Simulation summary

Compound	Symmetry	Functional	Result
Co1 Sb2 Y2	P6_3/mmc	GGA-PBE	unit-cell volume 242.6 Å³; number of atoms in the cell 10; volume per atom 24.26 Å³
Hg1 Pb3 S1 Te3	R3m	PET-OMAD-S+D3(BJ) (machine-learned potential)	cell volume V (hexagonal axes) 915.6 Å³; number of formula units Z 3; volume per atom 38.15 Å³
Mg2Hf5Zr3Zn2	Imm2	PET-OMat-S (machine-learned potential)	volume of the conventional unit cell 518.4 Å³; number of atoms in the cell 24; volume per atom 21.60 Å³
Al3 Cr1 Ni2 O8	R-3m	r2SCAN meta-GGA	unit cell volume (hexagonal axes) 404.1 Å³; number of formula units Z 3
Cu1 K1 Sc2 Se4	Cmcm	HSE06 hybrid DFT	unit cell volume 740.8 Å³; number of formula units Z 4
Al2 As4 B1 Ga1	Pmm2	WC	cell volume V 163.2 Å³; number of formula units Z 1
Ag1 Au1 Li6 O2	P-6m2	r2SCAN meta-GGA	volume of the conventional unit cell 149.6 Å³; number of atoms in the cell 10
Fe3Co3Mg2C2	P4mm	SevenNet-0 (machine-learned potential)	volume of the conventional unit cell 109.1 Å³; number of atoms in the cell 10
Lu1 Pb3	I4/mmm	r2SCAN meta-GGA	cell volume (Z = 6) 677.0 Å³
B4 Mg1	Pnma	B3LYP	unit cell volume (Z = 4) 178.6 Å³
Sc4CoP	P4/mcc	GGA-PBE	conventional cell volume (12 atoms) 227.9 Å³
Ba5 Cd1 Pb3	P6_3/mcm	r2SCAN meta-GGA	unit cell volume (Z = 2) 746.5 Å³
CaCuAuSn2	P-1	SevenNet-0 (machine-learned potential)	unit cell volume (20 atoms) 465.5 Å³
Ga2 In2 N1 Sb3	P3m1	r2SCAN meta-GGA	unit cell volume 219.5 Å³; number of formula units Z 1
Au3 C6 Li1 Na2	R32	PET-OMat-S+D3(BJ) (machine-learned potential)	unit cell volume (hexagonal axes) 680.5 Å³; number of formula units Z 3
C7 Si6 Ti1	R3m	PET-OMAD-S (machine-learned potential)	cell volume V (hexagonal axes, 42 atoms) 449.9 Å³
zinc-blende AlAs	-	PET-OMat-S+D3(BJ) (machine-learned potential)	conventional cell volume 182.3 Å³; number of atoms in the cell 8
Al1 As1 B1 Sb1	R3m	GGA-PBEsol	unit cell volume (hexagonal axes, Z = 3) 246.0 Å³; volume per atom 20.50 Å³
Au3 Sn1	Pm-3m	r2SCAN meta-GGA	cell volume (4 atoms) 76.16 Å³
Nb1 Ta1 Ti10	C2/m	r2SCAN meta-GGA	unit cell volume 418.9 Å³; number of formula units Z 2
F12 P2 Pb1	P-4m2	r²SCAN+rVV10	unit-cell volume (Z = 1) 209.8 Å³
F6 Li3 Sc1	P321	r2SCAN meta-GGA	cell volume 308.4 Å³; number of atoms in the cell 30
N1 Ta2	P-31m	r2SCAN meta-GGA	conventional cell volume (Z = 3) 119.5 Å³; volume per atom 13.28 Å³
Cl5 Fe1 Tl3	Cmcm	r²SCAN+U+rVV10	unit-cell volume (36 atoms) 938.5 Å³